1. rhombohedral BiCu3S3 (bismuth copper sulfide) [R-3]: r2SCAN electronic permittivity by r2SCAN 16.34
2. orthorhombic Os3As2P4 [Pnnm]: r2SCAN electronic permittivity by r2SCAN 16.79
3. Sc2Ge2O7 [Fd-3m]: r2SCAN electronic permittivity by r2SCAN 4.40
4. rhombohedral LaYN2 (lanthanum yttrium nitride) [R-3m]: r2SCAN electronic permittivity by r2SCAN 11.09
5. cubic Ba2LuPaO6 (barium lutetium protactinium oxide) [Fm-3m]: r2SCAN electronic permittivity by r2SCAN 4.13
6. orthorhombic SrGeF4 [Cmcm]: r2SCAN electronic permittivity by r2SCAN 2.54
7. trigonal CaGe2Cl4 [P-3m1]: r2SCAN electronic permittivity by r2SCAN 5.13